DFT results

Calculations on YAuTe2 (Amm2) with r2SCAN+rVV10 yield a permittivity at 633 nm (ε1) of 4.6 and a permittivity at 633 nm (ε2) of 11.